Computed values

According to PW91, palladium monosilicide (PdSi) (#221) has a unit cell volume (Z = 1) of 29.31 Å³ and a volume per atom of 14.66 Å³.
According to DFT (PBE), CuRh₂P₂I₂ (#216) has a unit cell volume (56 atoms) of 1264 Å³.